{"compound": "LaAsO3", "space_group": "P2_1/m", "method": "r²SCAN", "volume of the conventional unit cell [Å³]": 141.9, "number of formula units Z": 2}
{"compound": "TaPtAl2", "space_group": "I4/mmm", "method": "GGA-PBE", "volume of the conventional unit cell (8 atoms) [Å³]": 127.5, "volume per atom [Å³]": 15.93}